* zincite (zinc oxide), +3.6% biaxial strain parallel to (0001): rigid-ion Morse (force field) energy relative to the unstrained structure 12.68 meV atom⁻¹, mean in-plane stress σ_∥ (positive = tensile) 2.216 GPa
* zincblende aluminum arsenide (#216), [111] axis strained uniaxially by +1%: GFN1-xTB (tight binding) energy relative to the unstrained structure 0.631 meV atom⁻¹, uniaxial stress σ (positive in tension) 0.946 GPa
* BeSO4 (I-4), +2.4% biaxial strain in the (001) plane: DFT (LDA) energy relative to the unstrained structure 0.953 meV atom⁻¹, mean in-plane stress σ_∥ (positive = tensile) 1.016 GPa
* strontium gallium tantalate (#87), +1% biaxial strain parallel to (001): DFT-PBE energy relative to the unstrained structure 1.691 meV atom⁻¹, mean in-plane stress σ_∥ (positive = tensile) 2.327 GPa
* magnesium silicide (#225), -0.75% biaxial strain parallel to (001): SevenNet-l3i5 (machine-learned potential) energy relative to the unstrained structure 0.722 meV atom⁻¹, mean in-plane stress σ_∥ (positive = tensile) -0.725 GPa
* wurtzite zinc sulphide (#186), +2.25% biaxial strain in (0001), no Poisson relaxation: DFT-PBEsol energy relative to the unstrained structure 8.973 meV atom⁻¹, mean in-plane stress σ_∥ (positive = tensile) 3.848 GPa
* Y3Sc3InN7 (#160), +3% strain along [0001], no Poisson relaxation: PET-OMat-S (machine-learned potential) energy relative to the unstrained structure 12.00 meV atom⁻¹, uniaxial stress σ (positive in tension) 9.763 GPa
* InAl2PAs2 (#156), [1-100] axis strained uniaxially by -0.75%: PET-OMat-S (machine-learned potential) energy relative to the unstrained structure 0.368 meV atom⁻¹, uniaxial stress σ (positive in tension) -0.663 GPa
* GdCo3B2 (P6/mmm), -3% uniaxial strain along [0001]: DFT-PBEsol (remark: doubtful) energy relative to the unstrained structure 7.008 meV atom⁻¹
* carbon, atomically thin sheet, uniaxial strain of +4.8% in the sheet plane, transverse to the shortest primitive vector, no Poisson relaxation: PET-OMAD-S (machine-learned potential) energy relative to the unstrained structure 60.67 meV atom⁻¹, in-plane uniaxial stress (+ tensile, − compressive) 14.83 N/m
* delta-AuSn (#194), -0.8% biaxial strain parallel to (11-20): PET-MAD-S 1.6 (machine-learned potential) energy relative to the unstrained structure 0.818 meV atom⁻¹, mean in-plane stress σ_∥ (positive = tensile) -0.785 GPa
* magnesium oxide (#225), +2% biaxial strain parallel to (110): rigid-ion Morse (force field) energy relative to the unstrained structure 7.786 meV atom⁻¹, mean in-plane stress σ_∥ (positive = tensile) 6.376 GPa
* ScInN2 (#115), -1% biaxial strain parallel to (001): PET-OMAD-S (machine-learned potential) energy relative to the unstrained structure 1.332 meV atom⁻¹, mean in-plane stress σ_∥ (positive = tensile) -1.454 GPa
* Al2BAs3 (#119), -0.5% biaxial strain parallel to (110): DFT (LDA) energy relative to the unstrained structure 0.473 meV atom⁻¹, mean in-plane stress σ_∥ (positive = tensile) -0.754 GPa
* zinc-blende InP (F-43m), -2.4% uniaxial strain along [110]: GFN1-xTB (tight binding) energy relative to the unstrained structure 3.520 meV atom⁻¹, uniaxial stress σ (positive in tension) -1.772 GPa
* rutile tin dioxide, -3% biaxial strain in (001), no Poisson relaxation: CHGNet 0.3.0 (machine-learned potential) energy relative to the unstrained structure 28.94 meV atom⁻¹, mean in-plane stress σ_∥ (positive = tensile) -13.03 GPa